[HSE06+BSE] Sc2In2AlN5 (space group No. 160), external pressure of 8 GPa: binding energy of the lowest direct exciton = 0.225 eV, refractive index at 589 nm with excitons = 2.771
[r²SCAN+rVV10] SrIn2As2 (space group No. 194): shear modulus = 33.2 GPa, Young's modulus = 82.2 GPa, Poisson ratio = 0.24, density = 5.52 g/cm³, hydrostatic bulk modulus = 52.5 GPa, universal anisotropy index = 0.01
[HSE06 + spin-orbit coupling] Cs2SiP2 (space group No. 72), mobile electrons: Seebeck coefficient at 600 K (doping 1e+18 per cm³) = -692 μV/K, Seebeck coefficient at 600 K (doping 1e+19 per cm³) = -494 μV/K, Seebeck coefficient at 600 K (doping 1e+20 per cm³) = -298 μV/K, Seebeck coefficient at 600 K (doping 1e+21 per cm³) = -118 μV/K
[DFT-PBEsol] Ag2CuAl (space group No. 10): Poisson's ratio (Hill average) = 0.362, longitudinal speed of sound in a polycrystal = 4.582 km/s, transverse speed of sound in a polycrystal = 2.130 km/s, elastic Debye temperature = 289.6 K
[r²SCAN+rVV10] Tl2CdI2Cl2 (space group No. 139): electron mass (in the ab plane) = 0.42 m_e, electron mass (along c) = 0.25 m_e
[r²SCAN+rVV10] C18H28CoF6O6 (space group No. 2): electrons per atom (filled shells, O 2p) = 4.6, band centre from the valence band top (filled shells, O 2p) = -5.28 eV, electrons per atom (filled shells, F 2p) = 5.0, band centre from the valence band top (filled shells, F 2p) = -7.46 eV
[DFT-r2SCAN] Ag3SbBr2F6 (space group No. 12): calculated band gap = 1.84 eV
[DFT-r2SCAN] Ba4Nb0.5Ta1.5O9 (space group No. 176), randomly substituted solid solution: volume = 17.7 Å³/atom
[DFT-r2SCAN] CaC2-type YC2: plasma energy = 7.0 eV, root mean square Fermi speed = 1.02 ×10⁶ m/s, states of both spins at Fermi level = 0.25 per eV per atom, electron phonon coupling lambda = 0.57, transport electron phonon coupling = 0.68, phonon energy below which half of the transport coupling lies = 16 meV
[DFT-r2SCAN] Ce3NiPt2In3 (space group P-62m): plasma frequency = 2.62 eV, rms Fermi velocity = 1.95 ×10⁵ m/s, resistivity times mean free path = 19.7 ×10⁻¹⁶ Ω m², lowest plasma frequency = 2.24 eV, highest plasma frequency = 3.24 eV, resistivity times mean free path along best axis = 12.1 ×10⁻¹⁶ Ω m²
[r²SCAN+rVV10] RbHgGa2I8 (space group No. 147): sizes of spin moments (with spin-orbit coupling, Hg) = 0.31 μB
[r²SCAN+D3(BJ)] TaWReS6 (space group No. 8), 2D form, 3 ML: cleavage energy = 0.48 J/m2
[DFT-r2SCAN] V3Ni2Rh3 (space group No. 47): log moment slope with log volume = 16.4, hydrostatic bulk modulus = 237 GPa
[DFT-PBEsol] CGe2Pb3Si2 (space group Cm): formation energy = 0.55 eV/atom
[DFT-r2SCAN] LaBi2IO8 (space group No. 65): nearest neighbours (I–O) = 1.85 Å, nearest neighbours (Bi–O) = 2.22 Å, nearest neighbours (La–O) = 2.39 Å
[r²SCAN+rVV10 and r²SCAN] LiC5H3O2N4·2H2O (space group No. 1): largest longitudinal e = 0.33 C/m², largest thickness coupling k2 = 4.9 %, largest clamped film e31f = 0.43 C/m²
[DFT-r2SCAN] CaGaSi (space group No. 187): permittivity at 633 nm (ε1) = 6.9, permittivity at 633 nm (ε2) = 3.8
[r²SCAN+U] Na2UPuBr8 (space group P2/m): nearest neighbours (Pu–Br) = 2.83 Å, nearest neighbours (U–Br) = 2.88 Å, nearest neighbours (Na–Br) = 2.94 Å
[HSE06 + spin-orbit coupling] CdAlSbTe (space group No. 160): undoped carriers of each sign (900 K) = 1.2e+15 per cm³
[DFT-r2SCAN] SrLaAu2Ge2 (space group No. 44): interband ε2 (3 eV) = 7.6, interband ε2 (5 eV) = 8.9
[r²SCAN + spin-orbit coupling] BaAg2GeSeS3 (space group P1) (remark: The undoped crystal's own electrons and holes change the coefficient by 10 μV/K or more up to 10¹⁸ per cm³ at 900 K, and the second set's often at heavier doping and lower temperature too. Those values hang on the gap, and on giving electrons and holes the same relaxation time. r2SCAN usually makes a gap too narrow. HSE06 gives these bands a gap of 1.46 eV): undoped Seebeck coefficient with scattering by density of states (600 K) = -39 μV/K, undoped Seebeck coefficient with scattering by density of states (900 K) = 29 μV/K
[r²SCAN+rVV10] Ta2O5–Sc2O3–HfO2 glass (72 mol% Ta2O5, 15 mol% Sc2O3, 13.1 mol% HfO2) (remark: a learned potential made the glass): density = 7.455 g/cm³, Young's modulus = 108.908 GPa, mean coordination of the cations = 5.844, mean bond length = 2.001 Å, formation energy = -3.179 eV/atom
[DFT-r2SCAN] D024 TiNi3, T = 300 K (remark: metallic, and in good metals electrons carry most of the heat; the lattice part leaves out scattering by electrons, so may be too high): electronic thermal conductivity by Wiedemann Franz at 300 K = 31 W/(m K), lattice thermal conductivity (a) = 17 W/(m K), lattice thermal conductivity (b) = 17 W/(m K), lattice thermal conductivity (c) = 16 W/(m K)
[DFT-r2SCAN] Sr2Au4In3Sn (space group P-4m2): absorption of a small sphere in water (400 to 700 nm) = 27 μm²/μm³, absorption of a small sphere in water (700 to 1350 nm) = 4.0 μm²/μm³
[DFT-PBEsol] Mg4ZnSe5 (space group R3m): bulk modulus = 51 GPa
[DFT-r2SCAN] N-terminated diamond(110)–IrSi interface: interface energy = 6.83 J/m²
[rVV10] GaIn3N4 (space group No. 31) (remark: doubtful: the gap is so narrow that the bands may be crossed or inverted): calculated smallest direct gap = 0.025 eV
[r²SCAN+rVV10] C4H5ON2Br (space group P-1): bulk modulus = 13 GPa
[DFT-r2SCAN] Cu2MnTi3Se8 (space group No. 166): bulk modulus = 76 GPa
[M11] Pb3ZnSSe3 (space group No. 38), external pressure of 1.5 GPa: calculated band gap = 5.04 eV
[DFT-HSE06] BaCa(BO3)F(010) slab (space group No. 8), outermost layer O, subsurface CaF, from the bulk band edges: surface electron affinity = 0.99 eV
[DFT-r2SCAN] Y6FeAs2 (space group No. 26): density = 5.41 g/cm³